First-principles data

* A15 Zr3Au, (Au_Zr + Zr_Au) defect complex, charge: 0: DFT-r2SCAN energy to exchange two nearby atoms 1.71 eV
* wolframite-type manganese molybdate, (Mn_Mo + Mo_Mn) defect complex, charge: 0: r2SCAN+U energy to exchange two nearby atoms 2.39 eV
* BiSb7Te12 (C2/m, No. 12), (Bi_Sb + Sb_Bi) defect complex, charge: 0: r2SCAN+rVV10 energy to exchange two nearby atoms 0.00 eV
* Li2Y5In9 (P4/nmm), In and Li on each other's sites, charge: 0: DFT-r2SCAN energy to exchange two nearby atoms 0.93 eV